Simulation summary

With DFT (r2SCAN), we obtain for zinc-blende ZnS (F-43m, no. 216) a volume of the conventional unit cell of 156.5 Å³, a number of formula units Z of 4 and a volume per atom of 19.56 Å³.
With DFT (r2SCAN), we obtain for Sr2MgAu (Amm2) a volume of the unit cell of 270.0 Å³ and a number of atoms in the cell of 8.
Calculations on Zn2SnGeP4 (Pm, no. 6) with DFT (r2SCAN) yield a unit cell volume of 170.7 Å³, a number of atoms in the cell of 8 and a volume per atom of 21.33 Å³.
Calculations on V6Cr5Al (Immm) with DFT (r2SCAN) yield a cell volume (24 atoms) of 310.1 Å³.
With DFT (r2SCAN), we obtain for VNiB (Pnma, no. 62) a unit-cell volume (12 atoms) of 112.9 Å³ and a volume per atom of 9.410 Å³.
With hybrid DFT (HSE06), we obtain for NbV2Mo3Si2 (C2, no. 5) a cell volume of 225.4 Å³ and a number of formula units Z of 2.
With DFT (PBEsol), we obtain for delta-tungsten mononitride (P-6m2, no. 187) a unit cell volume (2 atoms) of 20.16 Å³ and a volume per atom of 10.08 Å³.
Calculations on RbHg2InSe4 (I222) with vdW-DF3-opt2 yield a volume of the unit cell of 504.7 Å³, a number of atoms in the cell of 16 and a volume per atom of 31.54 Å³.
Calculations on GaAl5P4As2 (Cm, no. 8) with DFT (PBEsol) yield a unit cell volume of 508.0 Å³ and a number of formula units Z of 2.
With AM05, we obtain for Lu2Cu2SrPbSe6 (Amm2, no. 38) a volume of the unit cell of 548.8 Å³ and a number of formula units Z of 2.
With r²SCAN+U, we obtain for Y2Ni2O5 (Pmc21, no. 26) a cell volume of 811.4 Å³, a number of atoms in the cell of 72 and a volume per atom of 11.27 Å³.
With PBE0, we obtain for Ba2CaSi4B2O14 (I-42m) a unit-cell volume (Z = 4) of 1236 Å³.
Calculations on CdPI (Cmcm, no. 63) with rVV10 yield a unit cell volume of 380.8 Å³ and a number of atoms in the cell of 12.
Calculations on Sr6GaGe (Amm2, no. 38) with DFT (r2SCAN) yield a volume of the unit cell of 673.1 Å³ and a number of formula units Z of 2.
Calculations on Cs2KNbPo4 (I-42m, no. 121) with r²SCAN+rVV10 yield a conventional cell volume (Z = 2) of 732.5 Å³ and a volume per atom of 45.78 Å³.
With r²SCAN+rVV10, we obtain for Gd2NCl2 (P3m1, no. 156) a volume of the unit cell (5 atoms) of 106.0 Å³.
Calculations on chalcopyrite-type ZGP with DFT (PBEsol) yield a unit cell volume (Z = 4) of 315.3 Å³.
With DFT (PBEsol), we obtain for YScInN3 (Imm2, no. 44) a unit cell volume of 152.6 Å³, a number of atoms in the cell of 12 and a volume per atom of 12.72 Å³.
With DFT (PBEsol), we obtain for CuHg2AlS4 (I-4) a cell volume V (16 atoms) of 341.4 Å³.
Calculations on Ru2WO7 (P21/c, no. 14) with r²SCAN+rVV10 yield a conventional cell volume (Z = 4) of 455.2 Å³ and a volume per atom of 11.38 Å³.
With DFT (r2SCAN), we obtain for Fe7Al (Fm-3m) a volume of the unit cell of 389.8 Å³ and a number of atoms in the cell of 32.
Calculations on KScSeTe (R3m, no. 160) with DFT (r2SCAN) yield a unit-cell volume (hexagonal axes) of 351.4 Å³ and a number of formula units Z of 3.
Calculations on Mg2Cd3S5 (I-4m2, no. 119) with PET-OMAD-S (machine-learned potential) yield a unit cell volume (20 atoms) of 476.3 Å³ and a volume per atom of 23.81 Å³.
With rev-vdW-DF2, we obtain for SBr3Cl (Pc, no. 7) a unit cell volume (10 atoms) of 303.9 Å³ and a volume per atom of 30.39 Å³.